compound; space group; system; functional; remark; result; measured
Au4Al with Zn on 5 of 16 Au sites and Sn on 1 of 4 Al sites; -; -; DFT (r2SCAN); it fails the test of stability; "volume change relative to the constituent elements 1.64 %; ΔHf -0.2164 eV/atom; energy relative to the lowest-energy decomposition products 0.0490 eV/atom"; -
Au₂Co₂Se₅; P2₁/m; -; a learned potential, harmonic, on a structure that the potential relaxed and DFT didn't; -; "upper-to-lower edge frequency ratio of the lowest phonon band gap (machine-learning potential, 1 if no gap) 1; ZPE (MLIP) 33.0 meV/atom; vibrational entropy at 298 K from a machine-learning potential 315.0 J/(mol K)"; -
CrBa₃N₃; P6₃/m; -; PBEsol+DMFT; -; γ 4.004 mJ/(mol K²); -
SnSr₂O₄; Pbam; -; a learned potential, harmonic, at constant volume, without any electrons' part, on a structure that the potential relaxed and DFT didn't; -; constant-volume heat capacity CV at 298 K (MLIP, harmonic approximation) 142.8 J/(mol K); -
TiAl2; P63/mmc; on the lattice of ScAl2; PBEsol+DMFT; -; γ 3.057 mJ/(mol K²); -
CaH₂; Fm3̄m; -; PET-OMAD-S (machine-learned potential); -; "lowest optical phonon frequency at Γ (imaginary shown as negative) 724.0 cm^-1; direction-averaged CLTE at 300 K 16.81 10⁻⁶/K; overall Grueneisen parameter (T = 300 K) 1.384; constant-pressure heat capacity (Cp) at 300 K 39.00 J/(mol K); 298.15 K entropy 36.03 J/(mol K)"; CaH2 (Pnma): heat capacity 41 J/(mol K) (single crystal, 298 K), standard entropy 42 J/(mol K) (298.15 K)
V₆GeAs; Pm3̄; -; PBEsol+DMFT; -; γ 25.608 mJ/(mol K²); -
Al₃Fe₂Re; P2/m; -; PBEsol+DMFT; -; γ 26.742 mJ/(mol K²); -